DFT results

crystal  symmetry  system  functional  remark  result
Sr<sub>3</sub>ScCrO<sub>6</sub>  R-3c  -  r2SCAN+U shifted to the HSE06 gap  -  n<sub>o</sub>(589 nm) 1.94; n (E ∥ c, λ = 589 nm) 2.07
Na2Mn3O7  P-1  -  r2SCAN+U  -  ratio of bulk to shear moduli (K/G) 2.73; longitudinal elastic wave velocity (v<sub>l</sub>) 5.91 km s⁻¹; transverse speed of sound 2.93 km s⁻¹; mean sound velocity v<sub>m</sub> 3.29 km s⁻¹; Debye temp. 435 K; minimal lattice thermal conductivity (k<sub>min</sub>) 1.3 W/mK
Ba2SeS  R-3m  -  r2SCAN+rVV10  -  avg. on-site spring constant k of Ba 70 N/m; avg. on-site spring constant k of Se 63 N/m; avg. on-site spring constant k of S 58 N/m
Zr<sub>2</sub>PbC MAX phase  -  V<sub>Pb</sub><sup>×</sup> defect, 32 atoms per supercell, pure elements as reference  r2SCAN+SOC  doubtful: it includes the strain energy of another functional's geometry  formation enthalpy 2.01 eV
Ca<sub>2</sub>Pd<sub>6</sub>As  C2/m  -  r²SCAN  -  elastic modulus c<sub>11</sub> 156 GPa; elastic modulus c<sub>12</sub> 79.3 GPa; elastic modulus c<sub>13</sub> 95.7 GPa; elastic modulus c<sub>22</sub> 172 GPa; elastic modulus c<sub>23</sub> 96.1 GPa; elastic modulus c<sub>33</sub> 147 GPa
lanthanum copper oxyselenide (LaCuOSe)  P4/nmm  F<sub>Se</sub> defect  HSE06  -  transition level ε(+/−) measured from the VBM 1.22 eV; transition level ε(+/−) measured down from the CBM 1.50 eV
LaSn<sub>2</sub>  Cmmm  -  PBEsol+SOC  -  phonon energy at 50% accumulation of the 77 K electrical resistivity 8.3 meV
FeSbAs  Pmn21  -  PET-OMat-S (machine-learned potential)  -  softest optical mode frequency at q = 0 (negative if unstable) 90.14 cm⁻¹